Simulation summary

Formula, Symmetry, Functional, Volume of the conventional unit cell [Å³], Number of atoms in the cell
L12 Co3Ta, Pm-3m, r2SCAN meta-GGA, 47.40, 4